Computed values

## CaRhF₆ (calcium rhodium fluoride) (R3̄)
r²SCAN results
first moment of the normalized calcium partial phonon density of states: 210 cm^-1
first moment of the normalized rhodium partial phonon density of states: 278 cm^-1
first moment of the normalized fluorine partial phonon density of states: 286 cm^-1

## Ca₃EuBr₈ (calcium europium bromide) (R3̄m)
r2SCAN+rVV10 results
first moment of the normalized calcium partial phonon density of states: 175 cm^-1
first moment of the normalized europium partial phonon density of states: 86 cm^-1
first moment of the normalized bromine partial phonon density of states: 98 cm^-1

## AgCdGaTe₃ (silver cadmium gallium telluride) (Cm)
r2SCAN+rVV10 results
first moment of the normalized silver partial phonon density of states: 81 cm^-1
first moment of the normalized cadmium partial phonon density of states: 95 cm^-1
first moment of the normalized gallium partial phonon density of states: 155 cm^-1
first moment of the normalized tellurium partial phonon density of states: 110 cm^-1

## MgFeP4O12 (C2/c)
r2SCAN+U results
first moment of the normalized magnesium partial phonon density of states: 310 cm^-1
first moment of the normalized iron partial phonon density of states: 211 cm^-1
first moment of the normalized phosphorus partial phonon density of states: 645 cm^-1
first moment of the normalized oxygen partial phonon density of states: 535 cm^-1